First-principles data

DFT-HSE06 run on pyrochlore calcium pyrotantalate finished: volume of the unit cell = 1135 Å³, number of atoms in the cell = 88, volume per atom = 12.90 Å³
DFT-PBEsol run on hexagonal Fe5Si [P-62m] finished: unit cell volume = 61.26 Å³, number of formula units Z = 1, volume per atom = 10.21 Å³
PBE+U run on monoclinic MgNiV4O8 [Cc] finished: cell volume = 626.6 Å³, number of atoms in the cell = 56
r2SCAN+rVV10 run on monoclinic Ga3AsTeSe2 [Cm] finished: volume of the conventional unit cell (14 atoms) = 354.3 Å³
DFT-PBEsol run on cubic NiZrF6 [Fm-3m] finished: volume of the unit cell = 505.9 Å³, number of formula units Z = 4
DFT-PBEsol run on tetragonal CaIrP [I41md] finished: volume of the conventional unit cell (12 atoms) = 225.5 Å³
PET-MAD-S 1.6 (machine-learned potential) run on trigonal lithium indium disulfide (LiInS2) [P3m1] finished: cell volume V (Z = 1) = 91.45 Å³
DFT (LDA) run on La3ScS [Pm-3m] finished: volume of the unit cell (Z = 1) = 160.5 Å³
DFT-PBE run on orthorhombic SrCr2Co6P5 [Pmmn] finished: volume of the unit cell = 357.3 Å³, number of atoms in the cell = 28
DFT-r2SCAN run on hexagonal ZrCo5 [P6/mmm] finished: unit cell volume = 77.46 Å³, number of atoms in the cell = 6
DFT-r2SCAN run on tetragonal KTcAs [P4/nmm] finished: conventional cell volume (Z = 2) = 174.8 Å³
PET-OMAD-S (machine-learned potential) run on trigonal CaW2O6 [P-31m] finished: cell volume (9 atoms) = 115.7 Å³, volume per atom = 12.85 Å³
DFT-HSE06 run on orthorhombic Pb15MgZr16O48 [Imm2] finished: unit cell volume = 2314 Å³, number of atoms in the cell = 160, volume per atom = 14.46 Å³
DFT-PBE run on chalcopyrite CuInS2 [I-42d] finished: cell volume V = 349.6 Å³, number of atoms in the cell = 16, volume per atom = 21.85 Å³
DFT-r2SCAN run on rhombohedral GeSn8C [R3m] finished: unit cell volume (hexagonal axes, 30 atoms) = 904.8 Å³, volume per atom = 30.16 Å³
DFT-r2SCAN run on cubic RuBiO3 [Pm-3m] finished: volume of the conventional unit cell (Z = 1) = 61.55 Å³, volume per atom = 12.31 Å³